{"compound": "CaV2O6", "space_group": "C2/c, monoclinic", "method": "CHGNet 0.3.0 (machine-learned potential)", "unit cell volume [Å³]": 612.4, "number of atoms in the cell": 36}
{"compound": "La2Ni2Si", "space_group": "Immm, orthorhombic", "method": "r²SCAN", "unit cell volume (10 atoms) [Å³]": 200.0}
{"compound": "2H-AuAlO2", "space_group": "P63/mmc, hexagonal", "method": "r²SCAN", "unit cell volume [Å³]": 89.02, "number of atoms in the cell": 8}
{"compound": "Zr6N", "space_group": "P-31m, trigonal", "method": "r²SCAN", "conventional cell volume (7 atoms) [Å³]": 145.0, "volume per atom [Å³]": 20.71}
{"compound": "SnGe", "space_group": "R-3m, rhombohedral", "method": "r²SCAN", "cell volume (hexagonal axes) [Å³]": 345.7, "number of formula units Z": 6}
{"compound": "IrSeI", "space_group": "F-43m, cubic", "method": "r²SCAN", "unit cell volume (Z = 16) [Å³]": 1315}
{"compound": "CrV(PO4)2F2", "space_group": "P-1", "method": "r²SCAN+U", "unit cell volume (Z = 1) [Å³]": 163.4, "volume per atom [Å³]": 11.67}
{"compound": "Ca2MgTeO6", "space_group": "C2/m, monoclinic", "method": "r²SCAN", "volume of the conventional unit cell (Z = 2) [Å³]": 234.2, "volume per atom [Å³]": 11.71}
{"compound": "RuAl2", "space_group": "I4/mmm, tetragonal", "method": "PBE", "unit cell volume (Z = 2) [Å³]": 84.32}
{"compound": "Zr2Be3Zn", "space_group": "P63/mmc, hexagonal", "method": "r²SCAN", "unit cell volume [Å³]": 167.0, "number of atoms in the cell": 12}
{"compound": "Fr2UTe4", "space_group": "I4/mmm, tetragonal", "method": "r²SCAN+rVV10", "unit cell volume [Å³]": 665.0, "number of formula units Z": 2}
{"compound": "Ba4MgSe5", "space_group": "R-3m", "method": "r²SCAN", "unit cell volume (hexagonal axes, 30 atoms) [Å³]": 993.2}
{"compound": "Rb3PrBi2S6", "space_group": "C2/m, monoclinic", "method": "r²SCAN+rVV10", "conventional cell volume [Å³]": 690.0, "number of formula units Z": 2}
{"compound": "SrGa2Si2", "space_group": "P-3m1, trigonal", "method": "PET-OMat-S (machine-learned potential)", "cell volume (Z = 1) [Å³]": 115.7, "volume per atom [Å³]": 23.14}
{"compound": "ordered Ta7Te5.5Se7.5", "space_group": "R3, rhombohedral", "method": "r²SCAN", "unit cell volume (hexagonal axes, 120 atoms) [Å³]": 2862, "volume per atom [Å³]": 23.85}
{"compound": "Mg2Pt", "space_group": "I4/mcm, tetragonal", "method": "PBEsol", "cell volume V [Å³]": 223.3, "number of atoms in the cell": 12}
{"compound": "TaMo5", "space_group": "Cmmm", "method": "r²SCAN+SOC", "unit cell volume (12 atoms) [Å³]": 191.7}
{"compound": "Ag3C3N3TeS2", "space_group": "Cm, monoclinic", "method": "r²SCAN", "conventional cell volume (24 atoms) [Å³]": 593.6}
{"compound": "EuGaSn", "space_group": "P63/mmc, hexagonal", "method": "r²SCAN", "cell volume V [Å³]": 321.1, "number of atoms in the cell": 12}
{"compound": "Gd2Co7-type Th2Co7", "method": "r²SCAN", "cell volume (hexagonal axes) [Å³]": 796.0, "number of formula units Z": 6, "volume per atom [Å³]": 14.74}
{"compound": "TiMoWO9", "space_group": "P4mm", "method": "HISS", "conventional cell volume (12 atoms) [Å³]": 165.1, "volume per atom [Å³]": 13.76}
{"compound": "ZnAuInO4", "space_group": "R3m, rhombohedral", "method": "MACE-MPA-0 (machine-learned potential)", "conventional cell volume (hexagonal axes) [Å³]": 285.0, "number of atoms in the cell": 21}
{"compound": "InGaAsSb", "space_group": "P3m1", "method": "PBEsol", "volume of the conventional unit cell [Å³]": 227.6, "number of atoms in the cell": 8, "volume per atom [Å³]": 28.45}
{"compound": "Li2Ba2ZrS5", "space_group": "C2/m, monoclinic", "method": "PBEsol", "conventional cell volume (20 atoms) [Å³]": 450.6}
{"compound": "HfTi2In3", "space_group": "P-3m1, trigonal", "method": "PBEsol", "unit cell volume (6 atoms) [Å³]": 118.0}
{"compound": "RhAg2Zn3", "space_group": "P4/mmm, tetragonal", "method": "HSE03", "volume of the conventional unit cell [Å³]": 91.47, "number of atoms in the cell": 6}
{"compound": "CaGeSi3", "space_group": "R3m", "method": "r²SCAN", "unit cell volume (hexagonal axes, Z = 12) [Å³]": 1297}
{"compound": "LuHBr", "space_group": "R-3m, rhombohedral", "method": "BEEF-vdW", "unit cell volume (hexagonal axes) [Å³]": 361.9, "number of formula units Z": 6}
{"compound": "delta-GaSe", "method": "rVV10", "cell volume V (Z = 8) [Å³]": 411.1}
{"compound": "TaTi2SiC4", "space_group": "P3m1, trigonal", "method": "r²SCAN+rVV10", "cell volume [Å³]": 101.1, "number of formula units Z": 1}
{"compound": "Zr2TiSnTe8", "space_group": "P2/m, monoclinic", "method": "LDA", "cell volume V (12 atoms) [Å³]": 347.2, "volume per atom [Å³]": 28.93}
{"compound": "Ti3V3C4", "space_group": "P3m1, trigonal", "method": "MACE-MPA-0 (machine-learned potential)", "unit cell volume [Å³]": 116.3, "number of atoms in the cell": 10}